Compound & Space group & Theory & Result \\
\hline
Ca$_3$Au$_2$Zn$_9$ & Immm, orthorhombic & DFT (r2SCAN) & mean Bader basin volume V$_{Bader}$ of Ca 13.8 Å3; mean Bader basin volume V$_{Bader}$ of Au 25.5 Å3; mean Bader basin volume V$_{Bader}$ of Zn 18.3 Å3 \\
Ca$_2$CrN$_3$ & P$\bar{1}$, triclinic & DFT (r2SCAN) & mean Bader basin volume V$_{Bader}$ of Ca 12.4 Å3; mean Bader basin volume V$_{Bader}$ of Cr 8.2 Å3; mean Bader basin volume V$_{Bader}$ of N 16.2 Å3 \\
tetragonal RbLi2F3 & I4/mmm & DFT (r2SCAN) & mean Bader basin volume V$_{Bader}$ of Rb 22.1 Å3; mean Bader basin volume V$_{Bader}$ of Li 3.0 Å3; mean Bader basin volume V$_{Bader}$ of F 14.9 Å3 \\
Fe$_3$OF$_5$ & P1, triclinic & r2SCAN+U & mean Bader basin volume V$_{Bader}$ of Fe 9.1 Å3; mean Bader basin volume V$_{Bader}$ of O 14.0 Å3; mean Bader basin volume V$_{Bader}$ of F 13.0 Å3 \\